At the HSE06 level, In₃GaO₆ (indium gallium oxide) in R3, No. 146 shows a total magnetic moment of 0.00 μB per formula unit.
At the r2SCAN+rVV10 level, Ti₂Pu₂O₅Te₂ in I4/mmm, No. 139 shows a total magnetic moment of 10.00 μB per formula unit.
According to r2SCAN+rVV10, K₂AsP₂ in Fmmm, No. 69 has a total magnetic moment of 0.00 μB per formula unit.
At the AM05 level, ZrMnNi₂ intermetallic in Amm2, No. 38 (remark: another spin order may be lower) shows a total magnetic moment of 3.72 μB per formula unit.